First-principles data

- YNi4Rh [Cmmm]: r2SCAN logarithmic volume derivative of the magnetic moment 2.98, bulk modulus of elasticity 164 GPa
- Sr2MnPt2 [Immm]: r2SCAN logarithmic volume derivative of the magnetic moment 0.27, bulk modulus of elasticity 67.6 GPa
- Fe3Co [P4/nmm, No. 129]: r2SCAN logarithmic volume derivative of the magnetic moment 0.51, bulk modulus of elasticity 187 GPa
- SrFeIrP2 [I-4m2, No. 119]: r2SCAN logarithmic volume derivative of the magnetic moment 1.69, bulk modulus of elasticity 77.8 GPa
- FeIrPt6 [I4/mmm, No. 139]: r2SCAN logarithmic volume derivative of the magnetic moment 0.34, bulk modulus of elasticity 268 GPa
- ZrFeSi2 [Cmce, No. 64]: r2SCAN logarithmic volume derivative of the magnetic moment 3.87, bulk modulus of elasticity 137 GPa
- LaMnAlGe2 [I-4m2]: r2SCAN logarithmic volume derivative of the magnetic moment 0.55, bulk modulus of elasticity 77.8 GPa
- Ti2PdPt [P4/mmm]: r2SCAN logarithmic volume derivative of the magnetic moment 0.88, bulk modulus of elasticity 186 GPa
- Ba3SrIn4 [P4/mmm, No. 123]: r2SCAN logarithmic volume derivative of the magnetic moment 2.62, bulk modulus of elasticity 23.8 GPa
- La5MnPb3 [Pbcm]: r2SCAN logarithmic volume derivative of the magnetic moment 0.25, bulk modulus of elasticity 47.6 GPa
- TaV5Pt2 [P-4m2, No. 115]: r2SCAN logarithmic volume derivative of the magnetic moment 4.03, bulk modulus of elasticity 209 GPa
- Ta2Co3Ni2 [C2/m, No. 12]: r2SCAN logarithmic volume derivative of the magnetic moment 3.53, bulk modulus of elasticity 181 GPa
- ZrTiNb2 [P4mm, No. 99]: r2SCAN logarithmic volume derivative of the magnetic moment 3.81, bulk modulus of elasticity 121 GPa
- Ni9S8 [Fm-3m, No. 225]: r2SCAN logarithmic volume derivative of the magnetic moment 0.15, bulk modulus of elasticity 103 GPa
- Sr5InAl2 [I4/mcm, No. 140]: r2SCAN logarithmic volume derivative of the magnetic moment -0.01, bulk modulus of elasticity 24.2 GPa
- SrCoIrGe2 [I-4m2, No. 119]: r2SCAN logarithmic volume derivative of the magnetic moment 7.56, bulk modulus of elasticity 80.4 GPa
- Ba2PtGa [R3m, No. 160]: r2SCAN+rVV10 logarithmic volume derivative of the magnetic moment -2.54, bulk modulus of elasticity 13.9 GPa
- Sc2Fe3Ru [R-3m]: r2SCAN logarithmic volume derivative of the magnetic moment 1.06, bulk modulus of elasticity 131 GPa
- V2PdN [Pmmn]: r2SCAN logarithmic volume derivative of the magnetic moment 5.94, bulk modulus of elasticity 209 GPa
- EuCu4Al8 [I4/mmm]: r2SCAN logarithmic volume derivative of the magnetic moment 0.02, bulk modulus of elasticity 106 GPa
- RhGeRuO6 [P4_2nm, No. 102]: r2SCAN logarithmic volume derivative of the magnetic moment 1.35, bulk modulus of elasticity 260 GPa
- Ti2Co4GaAl [P4/mmm, No. 123]: r2SCAN logarithmic volume derivative of the magnetic moment 1.94, bulk modulus of elasticity 174 GPa
- La6GaSb2 [P-62m, No. 189]: r2SCAN+rVV10 logarithmic volume derivative of the magnetic moment 0.77, bulk modulus of elasticity 48.9 GPa
- La4SiBi2 [I-42d, No. 122]: r2SCAN+rVV10 logarithmic volume derivative of the magnetic moment 4.19, bulk modulus of elasticity 49.3 GPa
- Ca8Rh [Fm-3m, No. 225]: r2SCAN logarithmic volume derivative of the magnetic moment -2.70, bulk modulus of elasticity 19.0 GPa
- Ti5Co4In [P4/mmm, No. 123]: r2SCAN logarithmic volume derivative of the magnetic moment 1.75, bulk modulus of elasticity 137 GPa
- Sc2CoPt [Fm-3m, No. 225]: r2SCAN logarithmic volume derivative of the magnetic moment 1.13, bulk modulus of elasticity 127 GPa
- D019 Co3Pt [P63/mmc]: r2SCAN logarithmic volume derivative of the magnetic moment 0.41, bulk modulus of elasticity 229 GPa
- Ta2FePd [P4/mmm, No. 123]: r2SCAN logarithmic volume derivative of the magnetic moment 2.47, bulk modulus of elasticity 208 GPa
- NiPt5 [P4/mmm, No. 123]: r2SCAN logarithmic volume derivative of the magnetic moment 1.69, bulk modulus of elasticity 256 GPa
- MgV2Pd9 [P4/mmm, No. 123]: r2SCAN logarithmic volume derivative of the magnetic moment 1.76, bulk modulus of elasticity 167 GPa
- WMn2B4 [Immm, No. 71]: r2SCAN logarithmic volume derivative of the magnetic moment 1.89, bulk modulus of elasticity 271 GPa